Calculated properties

According to GGA-PBEsol, LaNa3O3 in Pm-3m, cubic (remark: without LO-TO splitting) has a top zone-centre optical mode of 348 cm^-1. According to r²SCAN, the (081) surface of Nb3W2B6 in Cmmm has an E_surf of 2.72 J/m2. At the r²SCAN level, NiV3S6 in P-1 shows a formation enthalpy of -1.01 eV atom⁻¹. According to r²SCAN, tricobalt tetraselenide in C2/m, monoclinic has a real part ε_1 of the complex permittivity for 633 nm light of 4.4 and an absorptive part ε_2 of the complex permittivity for 633 nm light of 19. According to r²SCAN+rVV10, Ge4Te9 in Pca21, orthorhombic has a ΔE_hull of 24 meV per atom, a cohesion energy of 3.00 eV atom⁻¹, a ρ of 5.13 g cm⁻³ and a formation energy with SOC of -0.017 eV atom⁻¹. At the GGA-PBEsol level, KAlSeTe in I212121 shows a bulk modulus B of 23 GPa. At the r²SCAN+rVV10 level, BaSe2Y in R-3m, rhombohedral shows a N_5d(E_F) of Ba in states/(eV·Ba atom) of 0.55, a N_4d(E_F) of Y in states/(eV·Y atom) of 0.80 and a N_4p(E_F) of Se in states/(eV·Se atom) of 0.057. At the vdW-DF-cx level, hexagonal dichromium nitride (+3% uniaxial strain along [1-100]) shows an average DOS within approximately ±0.2 eV of the Fermi level of 0.996 states/eV per atom.